Simulation summary

compound, symmetry, theory, remark, result
orthorhombic KV2O4, Pmmn, r2SCAN meta-GGA, -, unit cell volume 376.0 Å³; number of atoms in the cell 28; volume per atom 13.43 Å³
PdRu7Si4, I-42m, PET-OMat-S (machine-learned potential), -, unit cell volume (24 atoms) 358.5 Å³
TlMgAsI6, P312, r2SCAN+rVV10, -, unit cell volume (Z = 1) 353.7 Å³
monoclinic SnMgGe2N4, Cm, DFT (PBEsol), -, unit cell volume 213.2 Å³; number of atoms in the cell 16
trigonal Ge2PbC3, P3m1, rev-vdW-DF2, -, unit cell volume 86.48 Å³; number of atoms in the cell 6; volume per atom 14.41 Å³
tetragonal scandium orthoniobate, I4_1/a, r2SCAN meta-GGA, -, unit cell volume (Z = 4) 262.1 Å³; volume per atom 10.92 Å³
orthorhombic calcium metagermanate perovskite, -, HSE06+D3, -, unit cell volume 201.6 Å³; number of formula units Z 4
trigonal Sc2OS, P-3m1, r2SCAN meta-GGA, -, unit cell volume 130.6 Å³; number of formula units Z 2
rhombohedral Li4O, R-3m, r2SCAN meta-GGA, -, unit cell volume (hexagonal axes) 180.0 Å³; number of atoms in the cell 15
triclinic Mg4Al3Ru(HPO4)4(PO4)4·8H2O, P1, r2SCAN meta-GGA, -, unit cell volume (Z = 1) 743.3 Å³
tetragonal MgCdTe2, P4/mmm, r2SCAN meta-GGA, -, unit cell volume (4 atoms) 109.5 Å³
tetragonal Cu5InTe, P4/mmm, r2SCAN+rVV10, -, unit cell volume (7 atoms) 109.3 Å³
tetragonal Au3BiS4, I-42m, DFT (PBEsol), doubtful: two programs disagree under PBEsol, unit cell volume 378.5 Å³; number of formula units Z 2
Pb4ZnS5, I-4m2, r2SCAN meta-GGA, -, unit cell volume 630.2 Å³; number of atoms in the cell 20
AgCr2Se4, Fd-3m, r2SCAN meta-GGA, -, unit cell volume (56 atoms) 1216 Å³
ScSe, P63mc, MS-PBEl, -, unit cell volume (Z = 2) 111.4 Å³